Calculated properties

With rev-vdW-DF2, we obtain for cubic LiGa2Sn (Fm-3m, no. 225) a lowest optical phonon at the zone centre (negative if imaginary) of 101.9 cm⁻¹.
Calculations on tetragonal Sr2HfTiO6 (I4/m, no. 87) with PBEsol yield a lowest optical phonon at the zone centre (negative if imaginary) of -28.21 cm⁻¹.
With MACE-MPA-0 (machine-learned potential), we obtain for orthorhombic HfZrV2Si4 (Pmm2, no. 25) a lowest optical phonon at the zone centre (negative if imaginary) of 63.51 cm⁻¹.
With r2SCAN, we obtain for hcp Y (P63/mmc) (+1% biaxial strain in the (0001) plane) a lowest optical phonon at the zone centre (negative if imaginary) of 88.42 cm⁻¹, a resistivity from phonons at 300 K (in the basal plane) of 84.64 μΩ cm, a resistivity from phonons at 300 K (along c) of 33.56 μΩ cm, an electron-phonon coupling constant λ of 0.657 and an electrons' mean free path at 300 K of 2.153 nm. As measured, unstrained Y (P63/mmc) has a resistivity of 72.5 μΩ cm (single crystal, in the basal plane, 298 K). As measured, unstrained Y (α, P63/mmc) has a resistivity of 35.5 μΩ cm (single crystal, along c, 298 K) and an electron–phonon coupling constant of 0.3.
Calculations on trigonal AuCuSn2 (P-3m1, no. 164) with r2SCAN yield a lowest optical phonon at the zone centre (negative if imaginary) of 80.72 cm⁻¹.
With PET-OMat-S (machine-learned potential), we obtain for rhombohedral Ca2PCl (R-3m, no. 166) a lowest optical phonon at the zone centre (negative if imaginary) of 79.06 cm⁻¹, a mean lattice thermal conductivity at 300 K of 2.150 W/(m K), a lattice thermal conductivity across the c axis at 300 K of 2.571 W/(m K), a lattice thermal conductivity along the c axis at 300 K of 1.308 W/(m K) and a mean lattice thermal conductivity at 300 K with a single isotope of each element of 2.182 W/(m K).
With PBEsol, we obtain for hcp Cd (P6_3/mmc, no. 194) a lowest optical phonon at the zone centre (negative if imaginary) of 41.59 cm⁻¹.
Calculations on Na6LiCuS4 (C2/m) with PET-MAD-S 1.6 (machine-learned potential) yield a lowest optical phonon at the zone centre (negative if imaginary) of 30.35 cm⁻¹.
With PBEsol, we obtain for rhombohedral HfSiC2 (R3m, no. 160) a lowest optical phonon at the zone centre (negative if imaginary) of 124.0 cm⁻¹.
With SevenNet-0+D3(BJ) (machine-learned potential), we obtain for monoclinic Ca2HfSnO6 (C2/m, no. 12) a lowest optical phonon at the zone centre (negative if imaginary) of 48.30 cm⁻¹.
Calculations on Ti2MoCN2 (I4/mmm) with PET-MAD-S 1.6 (machine-learned potential) yield a lowest optical phonon at the zone centre (negative if imaginary) of -25.23 cm⁻¹.
Calculations on hexagonal Pd3Cu3Sn2 (P-6m2, no. 187) with MACE-MPA-0 (machine-learned potential) yield a lowest optical phonon at the zone centre (negative if imaginary) of 55.19 cm⁻¹.